DFT results

We ran WC on gold (Au) (#229) and found that its conventional cell volume is 34.17 Å³ and its number of atoms in the cell is 2.